Calculated properties

Crystal  Space group  Functional  Remark  net moment m per formula unit [μ_B]
Ga2ZnIr2Co2Ru  P4mm  HISS  another spin order may be lower  5.24
Y6Bi17CrO36  P1  r²SCANh  the magnetic order is undecided  3.0
calcium tantalum nitride CaTaN2  R-3m  DFT (PBE)  -  0.00
scheelite-type VLuO4  -  DFT (PBEsol)  -  0.00
NbPdBe7 intermetallic  R-3m  r²SCAN+rVV10  the magnetic order is undecided  0.22
boehmite (AlO2H)  Cmc21  DFT (r2SCAN)  -  0.00
TiV3O9  Cc  r²SCAN+U  -  1.00
copper tantalum oxide CuTaO3  R-3c  DFT (PBEsol)  -  0.00
titanium vanadium chromium nitride TiVCr2N4  Pmmm  DFT (PBEsol)  doubtful; another spin order may be lower  4.07
Mn2La2O3Se2  I4/mmm  PBE+U  -  0.00
CaCrGe3  P63/mmc  DFT (r2SCAN)  -  0.00
Zr2NbMn8Al  P3m1  DFT (PBEsol)  doubtful: differences from other cells or methods may come from unequal k-meshes, smearings or other settings; another spin order may be lower  1.02
A15 GaCr3  -  PBE+D3  -  0.00
AlCo4Fe4MnTi3Si3  R3m  DFT (r2SCAN)  -  6.00
zirconium vanadium sulfide ZrVS4  P2/m  BEEF-vdW  doubtful: it relaxed to a cell whose proportions differ from the given one's by over 8%; another spin order may be lower  1.00
cesium gold tin selenide CsAuSnSe3  C2/m  HSEsol  -  0.00
Ti3Cu4Al2  P-3m1  DFT (r2SCAN)  -  0.00
Co2Pt2Cu3 intermetallic  C2/m  optPBE-vdW  another spin order may be lower  3.76
copper tungsten selenide Cu3WSe5  P-421m  r²SCAN+rVV10  -  0.00
Al3CrO8H4  R3m  r²SCAN+U+rVV10  -  0.00
BiO(HCO2)  P21/m  DFT (r2SCAN)  -  0.00
CaFe2O4-type Dy2BaO4  -  DFT (r2SCAN)  4f moments left out  0.00
alpha-AlLi5O4  -  DFT (r2SCAN)  -  0.00
Sr2RuFeO6  Fm-3m  AM05  other calculations of this phase find no net moment  5.90
Gd2Ba3P4S16  Pbcn  r²SCAN+rVV10  in its own antiferromagnetic order  0.00
tantalum osmium boride Ta3Os5B2  P4/mbm  DFT (PBE)  -  0.00
sodium chromium gallium oxide NaCrGa4O8  Pmna  DFT (r2SCAN)  another spin order may be lower  3.00
barium calcium iron oxide Ba2CaFeO6  Fm-3m  HSE12s  -  4.0
CsTa14Nb4W16S4  P4/mmm  DFT (r2SCAN)  the magnetic order is undecided  0.95
TiPS3  R-3  DFT (r2SCAN)  doubtful; another spin order may be lower  0.98
YSc intermetallic  Pmma  DFT (r2SCAN)  -  1.4
cesium sodium gadolinium hydride Cs2NaGdH6  Fm-3m  r²SCAN+rVV10  the magnetic order is undecided  0.00